We ran BEEF-vdW, on RPBE's structures on a CaNbN2(10-14) slab in R-3m and found that its BEEF-vdW oxygen adsorption energy E_ads is -0.60 eV.